Computed values

r2SCAN with HSE06 band edges predicts that a N-for-S substitution in In5RbS8 [C2/m, monoclinic] (site 4i at 0.08 0 0.63) has a charge-state transition level (3+/2+) referenced to the VBM of 0.47 eV, a charge-state transition level (3+/2+) under the CBM of 1.86 eV, a charge-state transition level (2+/+) referenced to the VBM of 0.77 eV, a charge-state transition level (2+/+) under the CBM of 1.57 eV, a charge-state transition level (+/-) referenced to the VBM of 1.22 eV and a charge-state transition level (+/-) under the CBM of 1.11 eV.
HSE predicts that a Sn-for-Al substitution in a-Al25Hf12.5O62.5 (mean over sites) (remark: this method failed its lab check; a learned potential made the glass) has a charge-state transition level (+/0) referenced to the VBM of 4.09 eV, a charge-state transition level (+/0) under the CBM of 1.64 eV, a charge-state transition level (0/-) referenced to the VBM of 2.91 eV, a charge-state transition level (0/-) under the CBM of 2.82 eV, a charge-state transition level (+/-) referenced to the VBM of 3.50 eV and a charge-state transition level (+/-) under the CBM of 2.23 eV.
r2SCAN with HSE06 band edges predicts that a Zn-on-In antisite in InZn3CuS5 [P1, triclinic] (site 1a at 0.5 0.06 0.8) has a charge-state transition level (0/-) referenced to the VBM of 0.14 eV and a charge-state transition level (0/-) under the CBM of 2.04 eV.
HSE predicts that a N-for-O substitution in tetragonal lead(II) tellurite (site 4a at 0.06 0.88 0.95) has a charge-state transition level (3+/2+) referenced to the VBM of 0.63 eV and a charge-state transition level (3+/2+) under the CBM of 3.19 eV.